Simulation summary

At the r2SCAN with HSE06 band edges level, a vacancy on the S sublattice in CaAl4S7 [Pmn21] (site 4b at 0.12 0.31 0.31) (remark: further charges may be stable) shows an E_ZPL (electron capture, initial charge +2) of 2.51 eV and a d_FC (electron capture, initial charge state +2) of 1.86 eV.

At the r2SCAN with HSE06 band edges level, a vacancy on the As sublattice in Zn2Si2AsP3 [C2] shows an E_ZPL (electron capture, initial charge +1) of 1.18 eV, a d_FC (electron capture, initial charge state +1) of 0.21 eV, a mean energy of the phonons coupled to electron capture by a center of charge +1 of 32 meV, a lower bound to the Huang-Rhys S factor for electron capture at a centre in charge state +1 of 6.7, a classical energy barrier to non-radiative electron capture by the defect in charge state +1 of 1.12 eV and an emission peak energy for radiative electron capture in charge state +1 of 0.97 eV.

At the r2SCAN with HSE06 band edges level, a vacancy on the N sublattice in Y2ScN3 [Immm] (site 4j at 0.5 0 0.16) (remark: further charges may be stable; By its imaginary polar vibration the perfect crystal would distort at 0 K, and these numbers are for the undistorted form; Its formation energy is below zero at every Fermi level, so either the crystal takes up this defect in bulk, or a competing phase that would limit it isn't listed) shows an E_ZPL (electron capture, initial charge +3) of 0.77 eV, a d_FC (electron capture, initial charge state +3) of 0.45 eV, a mean energy of the phonons coupled to electron capture by a center of charge +3 of 52 meV, a lower bound to the Huang-Rhys S factor for electron capture at a centre in charge state +3 of 8.6 and a classical energy barrier to non-radiative electron capture by the defect in charge state +3 of 0.05 eV.

At the r2SCAN with HSE06 band edges level, Cu-site Yb in CuAlSeS [I212121] (remark: further charges may be stable) shows a 0–0 transition energy for hole capture starting from charge state -1 of 2.30 eV, an E_rel (h⁺ capture at q = -1) of 0.54 eV, a mean phonon energy of the q → q + 1 hole-capture transition with q = -1 of 27 meV, a classical nonradiative hole-trapping barrier (defect charge -1 before capture) of 1.43 eV, an E_em (radiative h⁺ capture, initial charge -1) of 1.76 eV and an emission FWHM at room temperature for hole capture in charge state -1 of 0.41 eV.

At the r2SCAN with HSE06 band edges level, Ga-site Ho in Ga3AlO6 [R-3] (site 6c at 0 0 0.18) shows an E_ZPL (electron capture, initial charge +1) of 4.38 eV, a d_FC (electron capture, initial charge state +1) of 1.40 eV, a mean energy of the phonons coupled to electron capture by a center of charge +1 of 59 meV, a lower bound to the Huang-Rhys S factor for electron capture at a centre in charge state +1 of 23.9, a classical energy barrier to non-radiative electron capture by the defect in charge state +1 of 1.58 eV and an emission peak energy for radiative electron capture in charge state +1 of 2.98 eV.

According to r2SCAN with HSE06 band edges, Co on Ga's site in In3GaO6 [Ia-3] has an E_ZPL (electron capture, initial charge +1) of 1.51 eV, a d_FC (electron capture, initial charge state +1) of 0.56 eV, a mean energy of the phonons coupled to electron capture by a center of charge +1 of 64 meV and a lower bound to the Huang-Rhys S factor for electron capture at a centre in charge state +1 of 8.6.

At the r2SCAN with HSE06 band edges level, interstitial S in AcSF [P4/nmm] (remark: further charges may be stable) shows an E_ZPL (electron capture, initial charge +2) of 1.99 eV, a d_FC (electron capture, initial charge state +2) of 1.49 eV, a mean energy of the phonons coupled to electron capture by a center of charge +2 of 30 meV, a lower bound to the Huang-Rhys S factor for electron capture at a centre in charge state +2 of 49.1 and a classical energy barrier to non-radiative electron capture by the defect in charge state +2 of 0.04 eV.

At the r2SCAN+rVV10 with HSE06 band edges level, vanadium-site Si in V2O5 [C2/m] shows a 0–0 transition energy for hole capture starting from charge state -1 of 1.80 eV.